{"formula": "AgBiPtTe3", "sg": "Pnma", "xc": "r²SCAN+rVV10", "calculated band gap including spin-orbit coupling [eV]": 0.00}
{"formula": "Pd2Ni2TiZrHfAs4", "sg": "Pm, No. 6", "xc": "r2SCAN", "calculated band gap including spin-orbit coupling [eV]": 0.00}
{"formula": "B33 HfNi", "sg": "Cmcm", "xc": "r2SCAN", "calculated band gap including spin-orbit coupling [eV]": 0.00}
{"formula": "Zn2Au3Zr", "sg": "P-3m1, No. 164", "xc": "r2SCAN", "calculated band gap including spin-orbit coupling [eV]": 0.00}
{"formula": "NpRbS3", "sg": "Pm-3m, No. 221", "xc": "r²SCAN+rVV10", "calculated band gap including spin-orbit coupling [eV]": 0.00}
{"formula": "La3Ta0.5Sb0.5O7", "sg": "Cmcm, No. 63", "case": "statistically disordered mixed crystal", "xc": "HSE06", "calculated band gap including spin-orbit coupling [eV]": 5.08, "calculated minimum vertical gap between the valence and conduction bands [eV]": 5.25, "calculated bowing parameter b of the energy gap [eV]": -0.98, "E_g bowing b including spin-orbit effects [eV]": -1.05}
{"formula": "Hg4CdSe5", "sg": "I-4m2", "xc": "r²SCAN+rVV10", "calculated band gap including spin-orbit coupling [eV]": 0.00}
{"formula": "AuCu6Rh", "sg": "P4/mmm, No. 123", "xc": "r2SCAN", "calculated band gap including spin-orbit coupling [eV]": 0.00}